At the r2SCAN with HSE06 band edges level, hydrogen at an interstitial site in BaSi2O2N2 (Pbcn) shows a (+/−) thermodynamic transition level above the valence band edge of 3.51 eV and a (+/−) thermodynamic transition level below the conduction band edge of 0.92 eV.